First-principles data

## Au2PbSb (10-10) in No. 187
the study of adsorption in BEEF-vdW (on RPBE's structures) results
BEEF-vdW ensemble spread in ΔE_ads(COOH): 0.17 eV
BEEF-vdW ensemble standard deviation of E_ads(COOH) − E_ads(HCOO): 0.28 eV
BEEF-vdW ensemble spread in ΔE_ads(HCOO): 0.33 eV